Task: estimate the hybrid DFT (HSE06) result for the F 1s core level of SiNF (Pmn21).
Answer: core-level-to-VBM binding energy difference 682.54 eV

Q: What does DFT (r2SCAN) give for S 2p core-level photoemission in chalcopyrite copper thiogallate (I4̄2d, #122) (reference: 2H-TaS2, in space group 194)?
A: The core-level-to-VBM binding energy difference is 162.39 eV, the ΔBE is 1.58 eV, the core-level binding energy shift due to initial-state effects is 1.01 eV and the final-state part of the XPS binding energy shift is 0.58 eV.